Calculated properties

compound  symmetry  functional  result
S3SnTl2  #12  r2SCAN+rVV10  lowest optical vibration at Γ 9 cm⁻¹; highest vibration at Γ, with the longitudinal shift 380 cm⁻¹
K2Te2Zn  #72  r2SCAN+rVV10  lowest optical vibration at Γ 50 cm⁻¹; highest vibration at Γ, with the longitudinal shift 190 cm⁻¹
CCaI3NS  #11  r2SCAN+rVV10  lowest optical vibration at Γ -29 cm⁻¹; highest vibration at Γ, with the longitudinal shift 2194 cm⁻¹
Ba2ISb  #166  r2SCAN+rVV10  lowest optical vibration at Γ 58 cm⁻¹; highest vibration at Γ, with the longitudinal shift 143 cm⁻¹
InSbTeZn  #160  r2SCAN+rVV10  lowest optical vibration at Γ 36 cm⁻¹; top vibration frequency 206 cm⁻¹
Na3O4V  #31  r2SCAN+rVV10  lowest optical vibration at Γ 88 cm⁻¹; highest vibration at Γ, with the longitudinal shift 908 cm⁻¹
LiSnP  P63mc  r2SCAN+rVV10  lowest optical vibration at Γ 33 cm⁻¹; highest vibration at Γ, with the longitudinal shift 326 cm⁻¹
Li2PSbSr2  #187  r2SCAN+rVV10  lowest optical vibration at Γ 92 cm⁻¹; highest vibration at Γ, with the longitudinal shift 441 cm⁻¹; mean frequency of the polar vibrations 110 cm⁻¹
AuK3Se2  #167  r2SCAN+rVV10  lowest optical vibration at Γ 48 cm⁻¹; highest vibration at Γ, with the longitudinal shift 252 cm⁻¹